Computed values

ZnGeP₂ (110)/CuAlSe₂ (110) interface by r2SCAN+rVV10 with HSE06 band edges (remark: not checked against measurements) -> band offset VBM(film) − VBM(substrate) 0.33 eV, band offset CBM(film) − CBM(substrate) -0.12 eV
orthorhombic BiTaS₄ (space group No. 52) by r²SCAN -> median of the energy distribution of optical transitions 2.373 eV
rhombohedral Y₃MgNi₈ (space group No. 160) by r²SCAN -> stiffness coefficient c11 207 GPa, stiffness coefficient c12 97.7 GPa, stiffness coefficient c13 86.9 GPa, stiffness coefficient c33 215 GPa, stiffness coefficient c44 47.8 GPa, stiffness coefficient c14 -10.9 GPa
tetragonal BaSrMg₂Ge₂ (space group No. 99) by r²SCAN -> L* (CIELAB colour) 77, CIE a* -3, CIELAB b* 1, chroma C* 3
monoclinic Bi₂InO₄F (space group No. 12) by r²SCAN -> a 10.64 Å, b 3.426 Å, lattice parameter c 6.802 Å, density 9.080 g/cm^3, nearest-neighbor distance averaged over all atoms 2.272 Å, lattice angle β of the conventional cell 114.7 °
cubic KLiO (space group No. 216), lattice fixed to that of LiAgO by HSE06+BSE -> binding energy E_bind of the lowest momentum-direct exciton 0.998 eV, E_opt (first bright exciton) 4.619 eV, n_BSE(589 nm) 1.908
rhombohedral Ba₂MgAu₆Si (space group No. 166), (101̄0) facet, t_film = 7.8 Å by HSE -> calculated VBM–CBM gap 0.00 eV
monoclinic Na₄NpO₄ (space group No. 12) by r2SCAN shifted to the HSE06 gap -> refractive index at 589 nm at 19° to the c axis 1.77, RI at 589 nm (vibration direction 5° from b) 1.85, refractive index at 589 nm for light polarized at 51° to a 1.95
monoclinic Y₄Pt₃Cu (space group No. 6) by r²SCAN -> stiffness coefficient c44 38.6 GPa, stiffness coefficient c55 30.6 GPa, stiffness coefficient c66 43.1 GPa, stiffness coefficient c15 -3.3 GPa, stiffness coefficient c25 0.1 GPa, stiffness coefficient c35 2.4 GPa
amorphous Fe₇₂Co₁₅B₁₃ by r²SCAN (remark: a learned potential made the glass) -> harmonic c_V at 500 K 0.471 J/(g K), harmonic c_V at 600 K 0.478 J/(g K)
monoclinic NbSe₂Br₂ (space group No. 12), 2D sheet, 2L by rVV10 -> calculated E_g (direct) 0.898 eV
rhombohedral Na₂Ni₃Cl₈ (space group No. 166) by r2SCAN+U -> net magnetization 0.00 μB/atom
orthorhombic YZrGa₄ (space group No. 71) by r²SCAN -> unscreened free-electron (Drude) plasma energy 3.88 eV, lowest bare plasma energy over all polarisations 3.60 eV, first (lowest) plasmon energy 14.71 eV, percentage of solar radiation absorbed by an opaque slab 48 %, visible light transmittance of a 10 nm film 25 %, width of the hyperbolic frequency range 0.00 eV
cubic HfCo₄Ni (space group No. 216) by r²SCAN -> mean Bader basin volume V_Bader of Hf 12.7 Å³, mean Bader basin volume V_Bader of Co 12.1 Å³, mean Bader basin volume V_Bader of Ni 13.2 Å³
wurtzite-stannite Cu₂HgSiS₄, (110) facet by r²SCAN -> surface energy σ 0.26 J m-2
rutile TiO₂, diffusion of interstitial Ag, 1+ charge state by r²SCAN -> migration energy along [0 0 1] 0.48 eV, activation barrier for 3D migration (upper bound) 1.16 eV
TiZrSSe3 (space group P1) by rVV10 (remark: doubtful: the gap is so narrow that the bands may be crossed or inverted) -> calculated VBM–CBM gap 0.06 eV
tetragonal AgCu₂PS₄ (space group No. 121), Zn_Cu defect, in the growth environment that most promotes this defect by r2SCAN with HSE06 band edges (remark: further charges may be stable) -> ΔH_f (E_F = E_VBM + E_g/2) 1.04 eV
tetragonal Mn₂NiRh₉ (space group No. 123) by r2SCAN with spin–orbit coupling -> spin magnetization μ₀M 0.20 T
Tl3NpSb2Se6 (space group C2/m) by r2SCAN+rVV10 -> Np-projected spin moment magnitude from a calculation with spin-orbit coupling 3.54 μB
trigonal La₃Al₂Se₇ (space group No. 143) by r2SCAN+rVV10 -> density 5.35 g/cm^3, energy above the lowest-energy combination of other phases 26 meV per atom, E_coh per atom 5.07 eV atom⁻¹
trigonal Zr₄S₃Se₂Te₃ (space group No. 156), lattice fixed to that of Mo₄S₃Se₂Te₃ by SCAN -> average DOS within approximately ±0.4 eV of the Fermi level 0.563 states/eV per atom
Ca2BiTaO6 (space group Amm2) by rSCAN -> m_e* 0.84 m₀
orthorhombic IrCuO₄ (space group No. 65) by r²SCAN -> calculated VBM–CBM gap 0.00 eV
PbZn2GeN4 (space group Pmn21), (010) surface by the study of adsorption in HSE06+D4 (starting from r2SCAN's structures) -> ΔE_ads(CO) at the HSE06-D4 level -1.57 eV
cubic BeO (space group No. 216) by r2SCAN, for one domain at 0 K -> absolute value of the piezoelectric charge constant d_33 along the c axis 0.0 pC/N
monoclinic Zr₂O₃Se (space group No. 4) by r²SCAN -> E_f -3.06 eV atom⁻¹
amorphous 84.2SiO₂–5.3La₂O₃–10.5MgO (mol%) by r²SCAN (remark: a learned potential made the glass) -> E_form -2.979 eV atom⁻¹
orthorhombic CaAg₂SnSe₄ (space group No. 23) by r2SCAN+rVV10 -> bulk modulus divided by modulus of rigidity 4.26, longitudinal wave velocity 2.84 km s⁻¹, shear-wave speed c_s 1.20 km s⁻¹, average speed of sound 1.36 km s⁻¹, Debye temperature T_D 137 K, amorphous limit of the lattice thermal conductivity 0.33 W/m·K
orthorhombic IrPt₃Cu₂Al₃ (space group No. 25) by MACE-MPA-0 (machine-learned potential) -> E_f -0.24 eV atom⁻¹
tetragonal PtSe (space group No. 131) by r2SCAN with spin–orbit coupling (remark: The undoped crystal's own electrons and holes change the coefficient by 10 μV/K or more up to 10¹⁸ per cm³ at 300 K, up to 10¹⁹ at 600 K and up to 10²⁰ at 900 K, and the second set's often at heavier doping and lower temperature too. Those values hang on the gap, and on giving electrons and holes the same relaxation time. r2SCAN usually makes a gap too narrow. HSE06 gives these bands a gap of 1.07 eV) -> thermoelectric power of the undoped crystal parallel to the a axis at 300 K -26 uV/K, thermoelectric power of the undoped crystal parallel to the a axis at 600 K 13 uV/K, thermoelectric power of the undoped crystal parallel to the a axis at 900 K 12 uV/K, thermopower S (undoped, c direction, 300 K) 240 uV/K, thermopower S (undoped, c direction, 600 K) 108 uV/K, thermopower S (undoped, c direction, 900 K) 48 uV/K
Sc4AgZnAl2 (space group R-3m) by r²SCAN (remark: metallic, and in good metals electrons carry most of the heat) -> bulk modulus divided by modulus of rigidity 1.76, longitudinal wave velocity 5.79 km s⁻¹, shear-wave speed c_s 3.29 km s⁻¹, average speed of sound 3.66 km s⁻¹, Debye temperature T_D 405 K, amorphous limit of the lattice thermal conductivity 0.95 W/m·K